Computed values

Sr4Bi2O9 (space group P21/c), Bi vacancy, site 2b at 0.5 0 0, in equilibrium with the phases into which the crystal would decompose / r²SCAN with HSE06 band edges (remark: further charges may be stable) / formation energy with Fermi level at valence band top (charge -3) 10.25 eV / formation energy with Fermi level at valence band top (charge -5) 14.47 eV
HfO2 (space group Pca21), interstitial Au, in the growth that favours it most / r²SCAN with HSE06 band edges (remark: further charges may be stable) / formation energy with Fermi level at valence band top (charge +4) 0.69 eV / formation energy with Fermi level at valence band top (charge +3) 1.08 eV / formation energy with Fermi level at valence band top (charge +2) 2.71 eV / formation energy with Fermi level at valence band top (charge +1) 4.33 eV / formation energy with Fermi level at valence band top (charge 0) 7.88 eV / formation energy with Fermi level at valence band top (charge -1) 10.89 eV
tetragonal MgHg2CdTe4 (space group I-42m), substitutional fluorine impurity at the tellurium site, in the growth limit that most favours this defect / r²SCAN+rVV10 with HSE06 band edges / formation energy with Fermi level at valence band top (charge +1) 1.24 eV / formation energy with Fermi level at valence band top (charge -1) 3.03 eV / formation energy with Fermi level at valence band top (charge -2) 4.68 eV / formation energy with Fermi level at valence band top (charge -3) 5.77 eV
tetragonal Ba2ScO3F (space group I4mm), substitutional potassium impurity at the barium site, lattice site 2a (0 0 0), growth environment most favourable for its incorporation / r²SCAN with HSE06 band edges (remark: further charges may be stable) / formation energy with Fermi level at valence band top (charge 0) 1.27 eV / formation energy with Fermi level at valence band top (charge -1) 1.94 eV
Aurivillius-phase strontium bismuth niobate (space group Cmc2_1), oxygen vacancy, lattice site 4a (0 0.3 0.46), growth environment most favourable for its incorporation / r²SCAN with HSE06 band edges (remark: further charges may be stable) / formation energy with Fermi level at valence band top (charge +2) -3.92 eV
rhombohedral indium fluoride (space group R-3c), substitutional tin impurity at the indium site, in the growth limit that most favours this defect / r²SCAN with HSE06 band edges (remark: further charges may be stable) / formation energy with Fermi level at valence band top (charge +1) -4.90 eV / formation energy with Fermi level at valence band top (charge -1) 6.92 eV
cubic MgZn7Se8 (space group F-43m), substitutional aluminum impurity at the zinc site, 24g site at (0, 0.25, 0.25), under growth conditions most favorable to the defect / r²SCAN with HSE06 band edges / formation energy with Fermi level at valence band top (charge +1) -1.62 eV / formation energy with Fermi level at valence band top (charge 0) 0.84 eV
monoclinic dicopper tin trisulfide (space group Cc), substitutional iron impurity at the tin site, in the growth limit that most favours this defect / r²SCAN with HSE06 band edges (remark: further charges may be stable) / formation energy with Fermi level at valence band top (charge -1) 0.75 eV / formation energy with Fermi level at valence band top (charge -2) 1.95 eV
tetragonal Zn2SnSiAs4 (space group I-4), substitutional aluminum impurity at the silicon site, in the growth limit that most favours this defect / r²SCAN with HSE06 band edges / formation energy with Fermi level at valence band top (charge 0) 0.51 eV / formation energy with Fermi level at valence band top (charge -1) 0.53 eV
monoclinic CuCdGaS3 (space group Cm), substitutional indium impurity at the cadmium site, in the growth limit that most favours this defect / r²SCAN with HSE06 band edges / formation energy with Fermi level at valence band top (charge +1) -0.59 eV / formation energy with Fermi level at valence band top (charge 0) 0.81 eV / formation energy with Fermi level at valence band top (charge -1) 2.79 eV
HgCdTe2 (space group P-4m2), Cd on Hg's site, in the growth that favours it most / r²SCAN+rVV10 with HSE06 band edges / formation energy with Fermi level at valence band top (charge +2) 0.93 eV / formation energy with Fermi level at valence band top (charge 0) -0.01 eV
Cu4CdZnSn2S8 (space group P-42m), Sb on Sn's site, site 1d at 0.5 0.5 0, in the growth that favours it most / r²SCAN with HSE06 band edges / formation energy with Fermi level at valence band top (charge +1) 0.27 eV / formation energy with Fermi level at valence band top (charge 0) 0.97 eV / formation energy with Fermi level at valence band top (charge -1) 2.03 eV
monoclinic sodium zinc phosphate (space group P2_1/c), substitutional aluminum impurity at the zinc site, in the growth limit that most favours this defect / r²SCAN with HSE06 band edges / formation energy with Fermi level at valence band top (charge +1) -3.27 eV / formation energy with Fermi level at valence band top (charge -1) 7.60 eV
LiBeP (space group P4/nmm), interstitial Li, in the growth that favours it most / r²SCAN with HSE06 band edges / formation energy with Fermi level at valence band top (charge +1) 0.24 eV / formation energy with Fermi level at valence band top (charge 0) 1.99 eV
hexagonal WMoSe4 (space group P-6m2), antisite selenium on the molybdenum sublattice, in the growth limit that most favours this defect / r²SCAN+rVV10 with HSE06 band edges (remark: further charges may be stable) / formation energy with Fermi level at valence band top (charge +1) 3.18 eV / formation energy with Fermi level at valence band top (charge 0) 3.05 eV / formation energy with Fermi level at valence band top (charge -1) 3.68 eV / formation energy with Fermi level at valence band top (charge -2) 4.97 eV
rhombohedral ScInS2 (space group R-3m), antisite indium on the scandium sublattice, in the growth limit that most favours this defect / r²SCAN with HSE06 band edges / formation energy with Fermi level at valence band top (charge 0) 0.50 eV